First-principles data

We ran SCAN on otavite (CdCO3) [R-3c] and found that its elastic tensor component C33 is 108 GPa, its elastic tensor component C44 is 35.6 GPa and its elastic tensor component C66 is 46.9 GPa.